DFT results

[SCAN+rVV10] CoAlCl6 (C2/c) (remark: doubtful: it includes the strain energy of another functional's geometry): ΔHf = -1.4 eV per atom
[r²SCAN] LaIr2Zn3 (P6/mmm): La 5d partial density of states at the Fermi level per eV per La atom = 0.49, La 4f partial density of states at the Fermi level per eV per La atom = 0.055, Ir 5d partial density of states at the Fermi level per eV per Ir atom = 0.36, Zn 3d partial density of states at the Fermi level per eV per Zn atom = 0.015
[the study of a molecule's splitting in DFT (r2SCAN, on a path from the gas that only a learned potential relaxed)] Ti3NiN (130) surface (Cmcm) (remark: on (130)): r2SCAN H2O(g) dissociative chemisorption barrier = 0.00 eV
[r²SCAN] Cs2RbZrOF5 (I4mm): hole effective mass in the ab plane = 48 m_e, c-axis hole effective mass = 1.2 m_e
[r2SCAN+rVV10] Rb2K5O2I3 (I4/mmm): computed min. direct gap = 1.59 eV, computed Eg^SOC = 1.59 eV
[r²SCAN] Cu3Ga2Cr12Se24 (I-4m2) (remark: metallic, and in good metals electrons carry most of the heat): K/G = 2.39, longitudinal wave speed cL = 4.42 km/s, transverse acoustic velocity = 2.29 km/s, Debye-averaged speed of sound = 2.56 km/s, Debye temp. = 277 K, κL,min = 0.66 W/(m K)
[r²SCAN] Ge3P4 (100) surface (P-43m): surface IP = 5.2 eV
[HSE06] cubic perovskite SrGeO3 (110) surface, terminated by half a layer of O, with SrGeO beneath, from the bulk band edges: surface EA = 6.1 eV
[r2SCAN+rVV10] RbCaLaCl6 (P-31c): Ca–Cl nearest-neighbor distance = 2.73 Å, La–Cl nearest-neighbor distance = 2.79 Å, Rb–Cl nearest-neighbor distance = 3.25 Å
[HSE06 with spin–orbit coupling] Ba2GeAs2 (P21/c): undoped thermopower S at 600 K with relaxation time inversely proportional to the DOS = -54 μV/K, undoped thermopower S at 900 K with relaxation time inversely proportional to the DOS = -177 μV/K
[HSE06] sulvanite-type Cu3VSe4, Se-site N: (−/0) level relative to the valence band maximum = 0.46 eV, (−/0) level's depth below the conduction band minimum = 1.27 eV
[r²SCAN] Pt2AgIn2 (P4/mbm): hyperbolic window width = 0.00 eV, average imaginary part of the interband relative permittivity (800–2500 nm) = 21
[r²SCAN] Sr2CuAu3Al4 (P-4m2): Sr 4d partial density of states at the Fermi level per eV per Sr atom = 0.60, Cu 3d partial density of states at the Fermi level per eV per Cu atom = 0.11, Au 5d partial density of states at the Fermi level per eV per Au atom = 0.094, Al 3p partial density of states at the Fermi level per eV per Al atom = 0.58
[r2SCAN+rVV10] Mg2PN3 (100) [Cmc21] covered by YAg (100) [Pm-3m]: d_min (film–substrate) = 2.29 Å, interfacial dipole = 1.73 eV
[MACE-MPA-0 (machine-learned potential)] Ca5B3O9F (Cm), +1.5% uniaxial strain along [010], other dimensions held: strain energy per atom = 1.273 meV atom⁻¹, uniaxial tensile stress (negative in compression) = 2.066 GPa
[evGW@r2SCAN] Na2LaBiTeS3 (Pm), +1% uniaxial strain along [001]: computed minimum direct band gap = 3.310 eV
[r2SCAN+rVV10] C18H14N2O3S (P-1): hole effective mass at 2° from [1−10] = 5.4 m_e, hole effective mass at 3° from [110] = 36 m_e
[r2SCAN+rVV10] YMnInSe3 (P21/m): occupation n_4p per Se atom = 4.7, DOS-weighted average of E − E_VBM over occupied Se 4p states = -2.71 eV
[HSE06 with spin–orbit coupling] In0.4375Al0.5625As0.0625P0.9375/GaAs heterojunction, (001) orientation, at the in-plane lattice constant of GaAs: ΔEv (In0.4375Al0.5625As0.0625P0.9375 relative to GaAs) = -0.728 eV, computed energy gap of In0.4375Al0.5625As0.0625P0.9375 = 2.147 eV, computed energy gap of GaAs = 1.304 eV
[r²SCAN] LaCo4B4 (P42/n): occupation n_5d per La atom = 2.2, band center ε_5d − EF of occupied La states = -3.91 eV, occupation n_4f per La atom = 0.2, band center ε_4f − EF of occupied La states = -2.58 eV, occupation n_3d per Co atom = 7.8, band center ε_3d − EF of occupied Co states = -2.36 eV
[r²SCAN] Mg5NiRh4 (P4/mmm): Ni 3d partial density of states at the Fermi level per eV per Ni atom = 0.50, Rh 4d partial density of states at the Fermi level per eV per Rh atom = 0.55
[r²SCAN] YCo3 (R-3m), (10-11) surface, ending in half a plane of Y over Co: half the trace of the surface stress tensor (tensile positive) = 2.6 N/m
[r2SCAN with HSE06 band edges] Sr3Sc2O6 (I4/mmm), O-site F, site 8g at 0 0.5 0.08, in the growth that favours it most (remark: further charges may be stable): charge-state +1 formation energy (EF at the VB maximum) = -3.14 eV
[r²SCAN] Ac3Pt4Si2 (C2/m): resistivity–mean free path product along the worst axis = 34.8 ×10⁻¹⁶ Ω m²